Computed values

* Ba3ZnGa2 (space group Cmmm, #65): DFT (r2SCAN) absorption cross section per particle volume (C_abs/V) for a small sphere immersed in water, 400 to 700 nm 34 μm²/μm³, absorption cross section per particle volume (C_abs/V) for a small sphere immersed in water, 700 to 1350 nm 6.0 μm²/μm³
* Mg2TaPt9 (space group P4/mmm, #123): DFT (r2SCAN) absorption cross section per particle volume (C_abs/V) for a small sphere immersed in water, 400 to 700 nm 9.3 μm²/μm³, absorption cross section per particle volume (C_abs/V) for a small sphere immersed in water, 700 to 1350 nm 3.7 μm²/μm³